MnPt3Ga2 (space group C2/m); r²SCAN; average atomic basin volume of manganese from Bader analysis: 10.1 Å^3; average atomic basin volume of platinum from Bader analysis: 18.7 Å^3; average atomic basin volume of gallium from Bader analysis: 11.1 Å^3
K2NaAlSb2 (space group Ibam); r2SCAN+rVV10; average atomic basin volume of potassium from Bader analysis: 24.7 Å^3; average atomic basin volume of sodium from Bader analysis: 10.3 Å^3; average atomic basin volume of aluminum from Bader analysis: 11.4 Å^3; average atomic basin volume of antimony from Bader analysis: 60.0 Å^3